calcium metagermanate perovskite (Pnma, no. 62)
functional: MS2
stiffness matrix element C33: 330 GPa
stiffness matrix element C44: 128 GPa
stiffness matrix element C66: 143 GPa

rock-salt titanium nitride (Fm-3m, no. 225)
functional: HSEsol
stiffness matrix element C33: 694 GPa
stiffness matrix element C44: 192 GPa
stiffness matrix element C66: 192 GPa
expt.: C44 163 GPa (cubic)

rock-salt AgBr (Fm-3m)
functional: GGA-PBEsol
stiffness matrix element C33: 77.8 GPa
stiffness matrix element C44: 6.9 GPa
stiffness matrix element C66: 6.9 GPa
expt.: C44 7.2 GPa (rock-salt, single crystal, 300 K)

SnAs2Te4 (R-3m)
functional: optB88-vdW
stiffness matrix element C33: 38.61 GPa
stiffness matrix element C44: 28.13 GPa
VRH Poisson's ratio: 0.238

gillespite (BaFeO₁₀Si₄)
functional: B3LYP
stiffness matrix element C33: 94.0 GPa
stiffness matrix element C44: 17.3 GPa
stiffness matrix element C66: 44.9 GPa

3R-silver aluminate, at a pressure of 6 GPa
functional: GGA-PBEsol
stiffness matrix element C33: 562.7 GPa
stiffness matrix element C44: 16.47 GPa
VRH Poisson's ratio: 0.352

Rh2CuAl3 (P3m1)
functional: GGA-PBEsol
stiffness matrix element C33: 325.6 GPa
stiffness matrix element C44: 66.72 GPa
unscreened plasma energy averaged over polarisation directions: 4.424 eV
intraband plasma frequency ω_p (E ∥ ab): 5.083 eV
unscreened plasma frequency along c: 2.657 eV
ρ_0λ averaged over transport directions: 11.88 10⁻¹⁶ Ω m²

nickel oxide (Fm-3m, no. 225)
functional: rVV10
stiffness matrix element C33: 337 GPa
stiffness matrix element C44: 61.1 GPa
stiffness matrix element C66: 61.1 GPa
expt.: C44 105 GPa